DFT results

When TlGa2I3 (space group I4/mmm) is calculated with r²SCAN+SOC, the valence-band spin splitting Δv is 0.00 meV, the VB spin-splitting coefficient α is 0.00 eV Å, the conduction-band spin splitting Δc is 0.00 meV and the conduction band spin splitting parameter αc is 0.00 eV Å.
We ran HSE on the complex formed by oxygen-site nitrogen and aluminum-site calcium in alpha-Al2O3 (space group #167) and found that its association energy (Ca_{Al} (q = -1) + N_{O} (q = +1) ⇌ (Ca_{Al}–N_{O}) (q = 0), > 0 is attractive) is 1.17 eV, its association energy (Ca_{Al} (q = -1) + N_{O} (q = 0) ⇌ (Ca_{Al}–N_{O}) (q = -1), > 0 is attractive) is 0.15 eV and its association energy (Ca_{Al} (q = -1) + N_{O} (q = -1) ⇌ (Ca_{Al}–N_{O}) (q = -2), > 0 is attractive) is -1.08 eV.
We ran HSE on hafnium-site silver in glassy HfO2 (averaged over sites) (remark: this method missed its lab check; a learned potential made the glass) and found that its ε_vert(-2→-3) − E_VBM is 3.80 eV, its energy separation from the vertical -2 → -3 level up to the conduction band edge is 1.82 eV, its ε_vert(-3→-2) − E_VBM is 1.04 eV and its energy separation from the vertical -3 → -2 level up to the conduction band edge is 4.57 eV.
When MnPa2S6 (space group #58) is calculated with r²SCAN+rVV10, the occupied S 3p band center relative to the valence band maximum is -2.54 eV.
When As8Te3 (space group #166) is calculated with r²SCAN, the atomic volume is 25.6 Å³ per atom.
When VW4Mo (space group P-3m1) is calculated with r²SCAN, the elastic constant C11 is 469 GPa, the elastic constant C12 is 197 GPa, the elastic constant C13 is 210 GPa, the elastic constant C33 is 465 GPa, the elastic constant C44 is 150 GPa and the elastic constant C14 is 21.8 GPa.
When a samarium monovacancy in NaSmSe2 (space group #166) is calculated with r²SCAN+rVV10 with HSE06 band edges (remark: further charges may be stable), the N_unpaired (excluding 4f, q = +3) is 0.00, the N_unpaired (excluding 4f, q = +1) is 0.00, the N_unpaired (excluding 4f, q = -2) is 1 and the N_unpaired (excluding 4f, q = -3) is 0.00.
We ran PBEsol+DMFT on SrNi2As2 (space group I4/mmm) and found that its max. long-lived d moment (PM state) is 0.063 μB, its largest equal-time local magnetic moment of any d shell is 0.966 μB and its quasiparticle mass renormalisation is 1.272.